Calculated properties

Fe₈TiO₁₄ (space group R3) by r2SCAN+U => net magnetic moment per formula unit 10.00 μB
MnBi (space group P6₃/mmc) by DFT (LDA) => net magnetic moment 3.26 μB per formula unit
LiWSb₂O₈ (space group Cmmm) by r2SCAN+U => total magnetic moment 0.00 μB/formula unit
VFe (space group C2/c) by DFT (LDA) (remark: another spin order may be lower) => total spin moment per formula unit 0.99 μB
Cu(HSO₄)₂ (space group P2₁/c) by r2SCAN+U => total spin moment 1.00 μB per formula unit
BiInSe2S (space group R3m) by r2SCAN+rVV10 => magnetic moment 0.00 μB/formula unit
NaBaUO₄ (space group I4mm) by r2SCAN+U => total magnetic moment 0.00 μB per formula unit
half-Heusler ZrCoBi by DFT-r2SCAN => total spin moment 0.00 μB per formula unit
VMo2Mn5B2 (space group P4/mbm) by DFT-r2SCAN => net moment 5.85 μB/formula unit
KZr₃₀Ge₆Si₂N₁₀Te₄ (space group P2/m) by DFT-r2SCAN => magnetic moment 0.00 μB per formula unit
K₂CoV₂O₇ (space group P-42₁m) by r2SCAN+U => total spin moment 3.0 μB per formula unit
LiAg3O2 (space group Ibam) by r2SCAN+rVV10 => net magnetic moment per formula unit 0.00 μB
Y₃Co₂Ni (space group P4/mmm) by HSE12s => net magnetic moment 1.65 μB per formula unit
Fe₂RhPt₂ (space group C2/m) by DFT-r2SCAN => net magnetic moment 8.06 μB per formula unit
HfTa₄W (space group P4/mmm) by r2SCAN+rVV10 => total magnetic moment 0.00 μB/formula unit
Y4ZrSi3 (space group P-31m) by DFT-r2SCAN => magnetic moment per formula unit 0.14 μB
Zr₃W₃N (space group Fd-3m) by DFT-r2SCAN => total spin moment per formula unit 0.00 μB
AcSb (space group Fm-3m) by DFT-r2SCAN => total spin moment 0.00 μB per formula unit
RhIrGe (space group Pnma) by DFT-r2SCAN => net moment per formula unit 0.00 μB
K3Ba4Sb3O (space group Cmcm) by DFT-r2SCAN => net magnetic moment 0.00 μB/formula unit
CaCoMnGe₂ (space group I-4m2) by GAM => net magnetic moment per formula unit 2.65 μB
Fe₄RhGa₅ (space group P4/mmm) by OFR2 (remark: another spin order may be lower) => net magnetic moment 2.56 μB/formula unit
LaNiZn (space group P-62m) by DFT-PBEsol => magnetic moment per formula unit 0.00 μB
Cs3Pd2Pb10 (space group Amm2) by r2SCAN+rVV10 => total spin moment per formula unit 0.00 μB